{"compound": "monoclinic LiTlNd₂Mo₄O₁₆", "space_group": "C2/c", "system": "magnesium-for-neodymium substitution, in the growth that favours it most", "method": "r2SCAN with HSE06 band edges", "remark": "further charges may be stable", "formation energy for EF in the middle of the band gap [eV]": 0.88}